Calculated properties

CaMg4Ge3 (P4/mmm)
functional: PET-OMAD-S (machine-learned potential)
cell volume (8 atoms): 173.4 Å³
volume per atom: 21.68 Å³

monoclinic MoW3Te8 (Pm)
functional: PBE+D3(BJ)
cell volume: 295.1 Å³
number of formula units Z: 1
volume per atom: 24.59 Å³

monoclinic NbHf5N6 (C2/m)
functional: PBEsol
conventional cell volume: 268.7 Å³
number of formula units Z: 2

Al5P2As3 (R3m)
functional: r2SCAN
unit cell volume (hexagonal axes, 30 atoms): 657.7 Å³

Os2B3 (P63/mmc)
functional: PBE
unit-cell volume: 96.70 Å³
number of formula units Z: 2

tetragonal TiZr2HfO8 (I-42m)
functional: PBEsol
volume of the unit cell: 260.7 Å³
number of formula units Z: 2

trigonal PbSrK2Ge2O7 (P3)
functional: r2SCAN
unit cell volume: 234.7 Å³
number of atoms in the cell: 13

orthorhombic CuSn3O4 (Amm2)
functional: r2SCAN+rVV10
unit cell volume (Z = 2): 270.5 Å³
volume per atom: 16.91 Å³